Calculated properties

Formula; Space group; Theory; Result
tetragonal Mg14CoMnO16; P4/mmm, No. 123; r²SCAN+U; "mean Bader basin volume (Mg) 4.5 Å³; mean Bader basin volume (Co) 8.8 Å³; mean Bader basin volume (Mn) 8.9 Å³; mean Bader basin volume (O) 13.8 Å³"
tetragonal Ti3NbZn2; P4/mmm, No. 123; r2SCAN; "colour CIELAB (L*) 79; colour CIELAB (a*) -2; colour CIELAB (b*) 2; colour CIELAB (C*) 3"
monoclinic Ga4SiO8; C2/m, No. 12; PBEsol; "lowest optical phonon at the zone centre (negative if imaginary) 103.6 cm⁻¹; mean electronic relative permittivity 3.784; long-wavelength refractive index (mean over directions) 1.945"
tetragonal GeV3O9; P4/ncc, No. 130; r²SCAN+U; "density 3.37 g/cm³; energy above competing phases 35 meV/atom"
Cd(10-10)/ZnSe(110) junction; -; r²SCAN+rVV10; "shortest distance across 2.68 Å; interface dipole -0.552 eV"
tetragonal AuCu2PSe4; I-42m, No. 121; vdW-DF-cx; lowest optical phonon at the zone centre (negative if imaginary) -33.00 cm⁻¹
orthorhombic Y4SiCBi; Cmcm, No. 63; r2SCAN; "plasma frequency 2.41 eV; rms Fermi velocity 3.20 ×10⁵ m/s; resistivity times mean free path 29.3 ×10⁻¹⁶ Ω m²; lowest plasma frequency 2.29 eV; highest plasma frequency 2.48 eV; resistivity times mean free path along best axis 27.5 ×10⁻¹⁶ Ω m²"
K2NaRuCl6; C2/m; r²SCAN+rVV10; volume 25 Å³ per atom